Crystal  Space group  System  Functional  Bulk modulus [GPa]  observed
ordered Mg₂Si₀.₅Ge₀.₅  P4/mmm, tetragonal  -  LDA  58  -
gersdorffite (nickel sulfarsenide)  P2₁3, cubic  -  PBEsol  130  -
SnGe  F-43m  +1.5% biaxial strain in the (001) plane  PBEsol  49  -
Ac1 Cu1 Sn1  P4₂mc, tetragonal  -  r2SCAN  67  -
D022 titanium trialuminide  I4/mmm, tetragonal  -  PET-OMAD-S (machine-learned potential)  100  bulk modulus 105.6 GPa (tI8, polycrystal, average of single-crystal constants)
ordered Sc₀.₅In₀.₅N  R3̄m, rhombohedral  (101̄0)-plane biaxial strain: -1.2%  PBEsol  210  -
Al2 Hf1  P6/mmm, hexagonal  -  r2SCAN  119  -
luzonite (Cu₃AsS₄)  -  -  PBEsol  85  -
half-Heusler TiRhSb  -  -  PBEsol  158  -
Ge2 Si2 Ta1 W1  P4/mmm, tetragonal  -  r2SCAN  193  -
Al2 C5 Zr4  P3̄m1, trigonal  -  r2SCAN  198  -
Mo1 Nb1 Si1  P3m1, trigonal  -  PBEsol  181  -
Pt1 Tc1 Ti2  Fm3̄m, cubic  -  r2SCAN  217  -
CaPbSe2  P4/mmm  -  PET-OMAD-S (machine-learned potential)  48  -
VCoSi  F-43m  -  PBEsol  209  -
Ge4 Mg3 O12 Pd1  P1, triclinic  -  r2SCAN  178  -
K2HgSnPo4  I-42m  -  r²SCAN+rVV10  20  -
Mg2 O3 Zn1  P3̄m1, trigonal  -  r2SCAN  175  -
ilmenite-type LN  R3̄, rhombohedral  -  PBEsol  89  LiNbO3 (trigonal, R3c): bulk modulus 117.38 GPa (single crystal, 298 K, Hill average of single-crystal constants, adiabatic, ultrasonic pulse)
GaAlPSb  P3m1  -  PET-OMAD-S (machine-learned potential)  60  -